DFT results

linear response in r2SCAN predicts that Ho$_5$In$_3$ [I4/mcm, no. 140] has a r2SCAN electron-phonon coupling strength of 0.47.
linear response in r2SCAN predicts that LuYRh$_2$ [Fm-3m, no. 225] has a r2SCAN electron-phonon coupling strength of 0.08.